Calculated properties

| Compound | Symmetry | Case | Method | Remark | Result | measured |
|---|---|---|---|---|---|---|
| rhombohedral Te | R-3 | negative charge carriers (e⁻) | r²SCAN+SOC | The undoped crystal's own electrons and holes change the coefficient by 10 μV/K or more up to 10¹⁸ per cm³ at 600 K and up to 10²⁰ at 900 K, and the second set's often at heavier doping and lower temperature too. Those values, of which some even have their sign reversed, hang on the gap, and on giving electrons and holes the same relaxation time. r2SCAN usually makes a gap too narrow. HSE06 gives these bands a gap of 0.77 eV | S (600 K, doping 1e+18 cm⁻³) -320 uV/K; S (600 K, doping 1e+19 cm⁻³) -456 uV/K; S (600 K, doping 1e+20 cm⁻³) -276 uV/K; S (600 K, doping 1e+21 cm⁻³) -123 uV/K | - |
| tetragonal Hg1 K2 S4 Si1 | I-42m | - | HISS+SOC | - | calculated band gap 2.57 eV | - |
| CdBeTe2 | Pmn21 | - | r²SCAN+rVV10 | without LO-TO splitting | top zone-centre optical mode 469 cm^-1 | - |
| rhombohedral La1 Rh2 Sn1 | R-3m | - | r²SCAN | - | average Bader volume of La 21.8 Å^3; average Bader volume of Rh 21.5 Å^3; average Bader volume of Sn 21.6 Å^3 | - |
| tetragonal Cu1 Ga1 Mn2 | P4/mmm | - | r²SCAN | - | crystal density 7.32 g/cm³; energy relative to the most stable decomposition products 79 meV per atom; cohesive energy of the solid 3.40 eV per atom; D(E<sub>F</sub>) 0.61 per eV per atom | - |
| Cs4RbKAs2 | P-6m2 | - | GGA-PBEsol | - | ΔH<sub>f</sub> -0.31 eV per atom | - |
| orthorhombic Cu1 Ge2 Rh1 | Pmc2<sub>1</sub> | - | r²SCAN | - | free-carrier plasma energy without interband screening 4.42 eV; lowest bare plasma energy over all polarisations 2.67 eV; energy of the lowest-lying plasmon 18.36 eV; Q<sub>LSP</sub> (−ε′/ε″) at 633 nm 0.00; α<sub>s</sub> (opaque sample) 40 %; visible light transmittance of a 10 nm film 20 % | - |
| tetragonal La1 Pd4 Si2 | P4<sub>2</sub>/mnm | - | r²SCAN | - | CIELAB lightness L* 78; a* (CIELAB colour) 1; yellowness (b*) 2; metric chroma C*<sub>ab</sub> 2 | - |
| BaAuZn2 | R3m | - | r²SCAN | - | volume-normalized absorption cross section of a small nanosphere in water (400–700 nm) 32 μm²/μm³; volume-normalized absorption cross section of a small nanosphere in water (700–1350 nm) 6.5 μm²/μm³ | - |
| monoclinic O4 Sr1 W1 | P2/c | - | HSE06+BSE | - | binding energy of the lowest Q = 0 exciton 1.424 eV; energy of the first bright exciton 3.643 eV; BSE refractive index at 589 nm 2.102 | O4 Sr1 W1 (scheelite, I41/a): refractive index = 1.9267 (single crystal, at 435.8 nm, in the basal plane, minimum deviation prism) |
| GaAs (110)–VPd<sub>3</sub> interface | - | - | r²SCAN with HSE06 band edges | this method failed its lab check | Schottky barrier to the conduction band 0.59 eV; Schottky barrier to the valence band 0.63 eV | - |
| monoclinic Na2 O7 Ti3 | P2<sub>1</sub>/m | - | GGA-PBEsol | - | calculated smallest direct gap 3.16 eV | optical gap = 3.7 eV (pristine, undoped, UV-vis diffuse reflectance) |
| monoclinic Br1 C2 Li1 N2 | C2/m | - | PET-MAD-S 1.6 (machine-learned potential) | - | ΔH<sub>f</sub> 0.07 eV per atom | - |
| monoclinic Ca2 Mn1 O6 V1 | P2<sub>1</sub>/m | - | r²SCAN+U | Some of its fitted couplings may be false, so none of these values can be relied on | Néel temperature 48 K; molecular-field ordering temperature 70 K; Curie–Weiss temperature -56 K; magnon band width 9.9 meV; largest spin-wave velocity 4.9 km/s; min. magnon speed 1.8 km/s | - |
| Ti7Fe4Co2 | C2/m | at 3 GPa | GGA-PBEsol | - | a 8.438 Å; length of lattice vector b 4.778 Å; unit cell dimension c 8.771 Å; crystal density 6.715 g/cm³; mean nearest-neighbor separation 2.447 Å; shortest Fe–X distance (X in the first shell) 2.337 Å | - |
| tetragonal Ga1 I1 | I4/mmm | - | r²SCAN+rVV10 | - | electric field gradient V<sub>zz</sub> at Ga -2.93 ×10²¹ V/m²; asymmetry parameter η of the Ga EFG tensor 0.00; modulus of the gallium nuclear quadrupole coupling e²Qq/h 12.1 MHz; highest Ga NQR frequency 6.05 MHz; electric field gradient V<sub>zz</sub> at I -2.87 ×10²¹ V/m²; asymmetry parameter η of the I EFG tensor 0.00 | - |
| monoclinic Ag2 Ge1 S3 | P2<sub>1</sub>/c | - | r²SCAN | - | electric field gradient V<sub>zz</sub> at Ge -7.01 ×10²¹ V/m²; asymmetry parameter η of the Ge EFG tensor 0.89; modulus of the germanium nuclear quadrupole coupling e²Qq/h 33.2 MHz; highest Ge NQR frequency 5.16 MHz | - |
| tetragonal Ba4 Bi1 O1 P1 | I4mm | negative charge carriers (e⁻) | r²SCAN+SOC | The undoped crystal's own electrons and holes change the coefficient by 10 μV/K or more up to 10¹⁸ per cm³ at 600 K and up to 10¹⁹ at 900 K, and the second set's often at heavier doping and lower temperature too. Those values hang on the gap, and on giving electrons and holes the same relaxation time. r2SCAN usually makes a gap too narrow. HSE06 gives these bands a gap of 0.69 eV | S (300 K, doping 1e+18 cm⁻³) -345 uV/K; S (300 K, doping 1e+19 cm⁻³) -163 uV/K; S (300 K, doping 1e+20 cm⁻³) -52 uV/K | - |
| triclinic C<sub>12</sub>H<sub>8</sub>Ag<sub>3</sub>N<sub>3</sub>O<sub>7</sub> | P-1 | - | r²SCAN+rVV10 | - | effective mass m<sub>n</sub>* for electrons 10° away from the c axis 2.2 mₑ; m<sub>e</sub>* (11° from a*) 4.8 mₑ; m<sub>e</sub>* at 11° from the (010) plane normal 17 mₑ | - |
| orthorhombic O10 P2 Sr1 V2(010) surface | Fdd2 | terminated by V over 2 O, from the bulk band edges | r²SCAN+U | - | surface ionization potential 7.67 eV | - |
| orthorhombic Ga1 P1 Zr2 | Cmcm | - | GGA-PBEsol | - | lowest zone-center optical phonon frequency (negative if imaginary) 70.43 cm^-1 | - |
| orthorhombic Pd<sub>3</sub>S (110)/orthorhombic OsSb<sub>2</sub> (110) interface | - | - | r²SCAN+rVV10 | - | shortest nearest-neighbour distance across the interface 2.53 Å; interfacial dipole energy 0.643 eV | - |
| tetragonal Pt12 Sb1 Y3 | P4/mmm | - | r²SCAN | - | modulus of rigidity 66.4 GPa; elastic modulus 179 GPa; Poisson's ratio 0.35; crystal density 16.6 g/cm³; incompressibility K 192 GPa; universal anisotropy index A^U 0.38 | - |
| monoclinic Cl1 I1 Li1 Na1 | Cc | - | r²SCAN+D3(BJ) | - | ε<sub>∞</sub> (isotropic average) 2.590; direction-averaged n(0) 1.609 | - |
| amorphous Al29Ti27Zr25La19 oxide | - | - | r²SCAN+rVV10 | a learned potential made the glass; this method failed its lab check; its conductivities tend to be low | κ<sub>AF</sub> at 600 K 1.13 W/(m K) | - |
| tetragonal Ag1 Ga1 Mg2 Te4 | I-42m | Ga on the Mg site | HSE | further charges may be stable | (-/+) CTL above the VBM 1.77 eV; (-/+) CTL below the CBM 0.40 eV | - |
| anti-CdI2-type Ti<sub>2</sub>O | P-3m1 | - | LDA | - | density of electronic states g(E) within roughly 0.2 eV on either side of the Fermi level 0.359 states/eV per atom; Fermi-surface average of v<sub>F</sub> 3.836 10⁵ m/s | - |
| hexagonal In4 S1 Se3 | P6<sub>3</sub>mc | - | HSE | - | calculated smallest direct gap 1.28 eV | - |
| Fe3Co5 | Im-3m | - | r²SCAN | - | volume magnetization μ<sub>0M</sub> 2.35 T; spin polarization P at the Fermi energy -55 % | - |
| amorphous Ta63Si24La13 oxide | - | - | r²SCAN+rVV10 | a learned potential made the glass | harmonic specific heat at 100 K 0.143 J/(g K); harmonic specific heat at 150 K 0.209 J/(g K); harmonic specific heat at 200 K 0.260 J/(g K); harmonic specific heat at 250 K 0.300 J/(g K); harmonic specific heat at 300 K 0.330 J/(g K); harmonic specific heat at 400 K 0.373 J/(g K) | - |
| trigonal Cl2 Er2 N1 | P-3m1 | - | rev-vdW-DF2 | 4f moments left out | net magnetization 0.00 μB per atom | - |
| orthorhombic Nb1 Ni1 Pt6 | Fmmm | - | r²SCAN | - | average partial charge on niobium by Bader partitioning 1.69 e; average partial charge on nickel by Bader partitioning 0.32 e; average partial charge on platinum by Bader partitioning -0.33 e | - |